Calculated properties

O₁₂P₂Ti₃W [R3̄c] / HSE06 / net magnetic moment 0.00 μB per formula unit
CoMoPt [P2₁/m] / LDA / net magnetic moment 0.33 μB per formula unit
EuLaMg [I4mm] / GGA-PBE / net magnetic moment 0.00 μB per formula unit
Ca₂Ge₇Rh₁₂ [P6̄] / r²SCAN / net magnetic moment 0.00 μB per formula unit
CoMo₃ [Pm3̄n] / LDA (remark: doubtful) / net magnetic moment 1.20 μB per formula unit
GeO₄₈Sr₁₅Ti₁₆ [Fmm2] / r²SCAN / net magnetic moment 0.00 μB per formula unit
AgHgO₄V [C2/c] / r²SCAN / net magnetic moment 0.00 μB per formula unit
sodium lanthanum oxide [I4₁/amd] / r²SCAN / net magnetic moment 0.00 μB per formula unit
Fe₄Ni₅ [I4/mmm] / HSE06 (remark: doubtful: it relaxed to a cell whose proportions differ from the given one's by over 8%) / net magnetic moment 17.29 μB per formula unit
FO₃TeY [P2₁/m] / r²SCAN+rVV10 / net magnetic moment 0.00 μB per formula unit
cubic antiperovskite BiCa₃N / r²SCAN+rVV10 / net magnetic moment 0.00 μB per formula unit
CLi₄O₆V [C2] / PBE0 (remark: another spin order may be lower) / net magnetic moment 1.00 μB per formula unit
ErAu3 [Pm-3m] / GGA-PBE (remark: 4f moments left out) / net magnetic moment 0.00 μB per formula unit
Li2Ni2Si [I41/amd] / r²SCAN / net magnetic moment 0.00 μB per formula unit
Ag₂FNiO₂ [P3̄m1] / PBE+U (remark: another spin order may be lower) / net magnetic moment 0.99 μB per formula unit
AlCoFeSi [F4̄3m] / r²SCAN / net magnetic moment 0.00 μB per formula unit
graphane (CH) [P3̄m1] / r²SCAN+rVV10 / net magnetic moment 0.00 μB per formula unit
RhSc₂Y [Cmcm] / r²SCAN / net magnetic moment 0.94 μB per formula unit
AlO₃Ru [Pm3̄m] / GGA-PBE (remark: not the ground state; doubtful) / net magnetic moment 4.78 μB per formula unit
CuC₄N₂H₄Cl₂ [C2/m] / PBEsol+SOC (remark: other calculations of this phase find no net moment) / net magnetic moment 1.00 μB per formula unit
Cr₃MoV₆ [P2₁/m] / r²SCAN / net magnetic moment 0.00 μB per formula unit
VPd5 [Cmmm] / GGA-PBEsol (remark: other calculations of this phase find no net moment) / net magnetic moment 0.55 μB per formula unit
COZr₂ [P6₃/mmc] / r²SCAN / net magnetic moment 0.00 μB per formula unit
potassium hexafluorobismuthate [Fm3̄m] / PBE0 / net magnetic moment 0.00 μB per formula unit